KHo(CO3)2 (C2/c); r²SCAN; heat capacity at 50 K and constant volume: 40 J/(mol K); heat capacity at 100 K and constant volume: 91 J/(mol K); heat capacity at 200 K and constant volume: 136 J/(mol K); heat capacity at 298 K and constant volume: 161 J/(mol K); heat capacity at 600 K and constant volume: 207 J/(mol K); heat capacity at 1000 K and constant volume: 230 J/(mol K)
MgZn₂WO₆ (R3); r²SCAN; heat capacity at 50 K and constant volume: 32 J/(mol K); heat capacity at 100 K and constant volume: 80 J/(mol K); heat capacity at 200 K and constant volume: 152 J/(mol K); heat capacity at 298 K and constant volume: 191 J/(mol K); heat capacity at 600 K and constant volume: 231 J/(mol K); heat capacity at 1000 K and constant volume: 242 J/(mol K)
CsUCl₄ (C2/c); r2SCAN+U; heat capacity at 50 K and constant volume: 66.6 J/(mol K); heat capacity at 100 K and constant volume: 112.2 J/(mol K); heat capacity at 200 K and constant volume: 138.0 J/(mol K); heat capacity at 298 K and constant volume: 144.0 J/(mol K); heat capacity at 600 K and constant volume: 148.2 J/(mol K); heat capacity at 1000 K and constant volume: 149.4 J/(mol K)
AgCu₂AsS₄ (I-42m); r²SCAN; heat capacity at 50 K and constant volume: 63.2 J/(mol K); heat capacity at 100 K and constant volume: 116.0 J/(mol K); heat capacity at 200 K and constant volume: 167.2 J/(mol K); heat capacity at 298 K and constant volume: 183.2 J/(mol K); heat capacity at 600 K and constant volume: 195.2 J/(mol K); heat capacity at 1000 K and constant volume: 197.6 J/(mol K)
half-Heusler TiPtSn; r²SCAN; heat capacity at 50 K and constant volume: 20.1 J/(mol K); heat capacity at 100 K and constant volume: 46.5 J/(mol K); heat capacity at 200 K and constant volume: 65.4 J/(mol K); heat capacity at 298 K and constant volume: 70.2 J/(mol K); heat capacity at 600 K and constant volume: 73.8 J/(mol K); heat capacity at 1000 K and constant volume: 74.4 J/(mol K)
Pr₃Si₆N₁₁ (P4bm); r²SCAN; heat capacity at 50 K and constant volume: 36 J/(mol K); heat capacity at 100 K and constant volume: 104 J/(mol K); heat capacity at 200 K and constant volume: 224 J/(mol K); heat capacity at 298 K and constant volume: 310 J/(mol K); heat capacity at 600 K and constant volume: 428 J/(mol K); heat capacity at 1000 K and constant volume: 470 J/(mol K)
Y₂Cu₂O₂SeS (P4mm); r²SCAN; heat capacity at 50 K and constant volume: 56.0 J/(mol K); heat capacity at 100 K and constant volume: 108.0 J/(mol K); heat capacity at 200 K and constant volume: 156.8 J/(mol K); heat capacity at 298 K and constant volume: 176.0 J/(mol K); heat capacity at 600 K and constant volume: 192.8 J/(mol K); heat capacity at 1000 K and constant volume: 196.8 J/(mol K)
Ba₂Se₃S (P1); r2SCAN+rVV10; heat capacity at 50 K and constant volume: 73.2 J/(mol K); heat capacity at 100 K and constant volume: 115.8 J/(mol K); heat capacity at 200 K and constant volume: 138.0 J/(mol K); heat capacity at 298 K and constant volume: 144.0 J/(mol K); heat capacity at 600 K and constant volume: 148.2 J/(mol K); heat capacity at 1000 K and constant volume: 149.4 J/(mol K)
Tb2OSeF2 (P63/m); r²SCAN; heat capacity at 50 K and constant volume: 30.0 J/(mol K); heat capacity at 100 K and constant volume: 72.0 J/(mol K); heat capacity at 200 K and constant volume: 115.2 J/(mol K); heat capacity at 298 K and constant volume: 131.4 J/(mol K); heat capacity at 600 K and constant volume: 144.6 J/(mol K); heat capacity at 1000 K and constant volume: 147.6 J/(mol K)
Hg₃Te₂S (Cmc2₁); r2SCAN+rVV10; heat capacity at 50 K and constant volume: 84.0 J/(mol K); heat capacity at 100 K and constant volume: 119.4 J/(mol K); heat capacity at 200 K and constant volume: 139.8 J/(mol K); heat capacity at 298 K and constant volume: 145.2 J/(mol K); heat capacity at 600 K and constant volume: 148.2 J/(mol K); heat capacity at 1000 K and constant volume: 149.4 J/(mol K)
CdSc₂Se₄ (Fd-3m); r2SCAN+rVV10; heat capacity at 50 K and constant volume: 58.8 J/(mol K); heat capacity at 100 K and constant volume: 116.9 J/(mol K); heat capacity at 200 K and constant volume: 155.4 J/(mol K); heat capacity at 298 K and constant volume: 165.2 J/(mol K); heat capacity at 600 K and constant volume: 172.2 J/(mol K); heat capacity at 1000 K and constant volume: 173.6 J/(mol K)
HgZnTe₂ (I-42d); r2SCAN+rVV10; heat capacity at 50 K and constant volume: 51.6 J/(mol K); heat capacity at 100 K and constant volume: 80.0 J/(mol K); heat capacity at 200 K and constant volume: 94.0 J/(mol K); heat capacity at 298 K and constant volume: 97.2 J/(mol K); heat capacity at 600 K and constant volume: 99.2 J/(mol K); heat capacity at 1000 K and constant volume: 99.6 J/(mol K)
Cu₇Ag (I4/mmm); r²SCAN; heat capacity at 50 K and constant volume: 54.4 J/(mol K); heat capacity at 100 K and constant volume: 130.4 J/(mol K); heat capacity at 200 K and constant volume: 177.6 J/(mol K); heat capacity at 298 K and constant volume: 188.8 J/(mol K); heat capacity at 600 K and constant volume: 196.8 J/(mol K); heat capacity at 1000 K and constant volume: 198.4 J/(mol K)
Ba₂Bi₂O₂Te₃ (C2/m); r2SCAN+rVV10; heat capacity at 50 K and constant volume: 111.6 J/(mol K); heat capacity at 100 K and constant volume: 164.7 J/(mol K); heat capacity at 200 K and constant volume: 198.9 J/(mol K); heat capacity at 298 K and constant volume: 211.5 J/(mol K); heat capacity at 600 K and constant volume: 220.5 J/(mol K); heat capacity at 1000 K and constant volume: 223.2 J/(mol K)
Bi₂IrO₆ (Pc); r²SCAN; heat capacity at 50 K and constant volume: 43.2 J/(mol K); heat capacity at 100 K and constant volume: 89.1 J/(mol K); heat capacity at 200 K and constant volume: 151.2 J/(mol K); heat capacity at 298 K and constant volume: 181.8 J/(mol K); heat capacity at 600 K and constant volume: 211.5 J/(mol K); heat capacity at 1000 K and constant volume: 219.6 J/(mol K)
AcHS (P6₃/mmc); r²SCAN; heat capacity at 50 K and constant volume: 17.7 J/(mol K); heat capacity at 100 K and constant volume: 34.5 J/(mol K); heat capacity at 200 K and constant volume: 47.1 J/(mol K); heat capacity at 298 K and constant volume: 54.0 J/(mol K); heat capacity at 600 K and constant volume: 66.0 J/(mol K); heat capacity at 1000 K and constant volume: 71.1 J/(mol K)
cotunnite HfO2 (Pnma); r²SCAN; heat capacity at 50 K and constant volume: 8.7 J/(mol K); heat capacity at 100 K and constant volume: 21.9 J/(mol K); heat capacity at 200 K and constant volume: 43.2 J/(mol K); heat capacity at 298 K and constant volume: 55.5 J/(mol K); heat capacity at 600 K and constant volume: 68.7 J/(mol K); heat capacity at 1000 K and constant volume: 72.6 J/(mol K); vs observed: HfO2 (phase not stated): heat capacity = 60.25 J/(mol K) (298.15 K)
PbV2O6 (C2/m); r2SCAN+rVV10; heat capacity at 50 K and constant volume: 38.7 J/(mol K); heat capacity at 100 K and constant volume: 81.0 J/(mol K); heat capacity at 200 K and constant volume: 136.8 J/(mol K); heat capacity at 298 K and constant volume: 167.4 J/(mol K); heat capacity at 600 K and constant volume: 204.3 J/(mol K); heat capacity at 1000 K and constant volume: 216.9 J/(mol K)
K₂PbCu(NO₂)₆ (Fmmm); r²SCAN; heat capacity at 50 K and constant volume: 150 J/(mol K); heat capacity at 100 K and constant volume: 266 J/(mol K); heat capacity at 200 K and constant volume: 354 J/(mol K); heat capacity at 298 K and constant volume: 396 J/(mol K); heat capacity at 600 K and constant volume: 473 J/(mol K); heat capacity at 1000 K and constant volume: 515 J/(mol K)
Sr₂C₃ (Fdd2); r²SCAN; heat capacity at 50 K and constant volume: 25.0 J/(mol K); heat capacity at 100 K and constant volume: 53.5 J/(mol K); heat capacity at 200 K and constant volume: 81.0 J/(mol K); heat capacity at 298 K and constant volume: 93.5 J/(mol K); heat capacity at 600 K and constant volume: 110.5 J/(mol K); heat capacity at 1000 K and constant volume: 118.0 J/(mol K)
MgMnP₂O₇ (C2); r2SCAN+U; heat capacity at 50 K and constant volume: 24 J/(mol K); heat capacity at 100 K and constant volume: 69 J/(mol K); heat capacity at 200 K and constant volume: 138 J/(mol K); heat capacity at 298 K and constant volume: 178 J/(mol K); heat capacity at 600 K and constant volume: 236 J/(mol K); heat capacity at 1000 K and constant volume: 258 J/(mol K)
Ba₂Ge (Pnma); r²SCAN; heat capacity at 50 K and constant volume: 48.9 J/(mol K); heat capacity at 100 K and constant volume: 66.3 J/(mol K); heat capacity at 200 K and constant volume: 72.6 J/(mol K); heat capacity at 298 K and constant volume: 73.8 J/(mol K); heat capacity at 600 K and constant volume: 74.7 J/(mol K); heat capacity at 1000 K and constant volume: 74.7 J/(mol K)
AgNi₂CoF₈ (Cmmm); r2SCAN+U; heat capacity at 50 K and constant volume: 48 J/(mol K); heat capacity at 100 K and constant volume: 128 J/(mol K); heat capacity at 200 K and constant volume: 222 J/(mol K); heat capacity at 298 K and constant volume: 259 J/(mol K); heat capacity at 600 K and constant volume: 288 J/(mol K); heat capacity at 1000 K and constant volume: 295 J/(mol K)
CuAl₃P₂Se₂ (P-4m2); r²SCAN; heat capacity at 50 K and constant volume: 40.0 J/(mol K); heat capacity at 100 K and constant volume: 91.2 J/(mol K); heat capacity at 200 K and constant volume: 150.4 J/(mol K); heat capacity at 298 K and constant volume: 173.6 J/(mol K); heat capacity at 600 K and constant volume: 192.0 J/(mol K); heat capacity at 1000 K and constant volume: 196.8 J/(mol K)